tetragonal scheelite BiVO4 | DFT-r2SCAN | number of electrons in occupied 6s states per Bi atom 1.8 | DOS-weighted average of E − E_VBM over occupied Bi 6s states -8.07 eV | number of electrons in occupied 6p states per Bi atom 1.1 | DOS-weighted average of E − E_VBM over occupied Bi 6p states -4.29 eV | number of electrons in occupied 3d states per V atom 2.9 | DOS-weighted average of E − E_VBM over occupied V 3d states -3.61 eV
Sc6RhSb2 in P-62m | DFT-r2SCAN | number of electrons in occupied 5p states per Sb atom 4.1 | Sb 5p-band center vs. EF (occupied states) -3.40 eV